Simulation summary

[PET-MAD-S 1.6 (machine-learned potential)] Bi2 Nb1 Ta1 [Pmm2], biaxially strained by +2% in the (010) plane, cell otherwise fixed: lowest optical phonon at the zone centre (negative if imaginary) = 40.06 cm⁻¹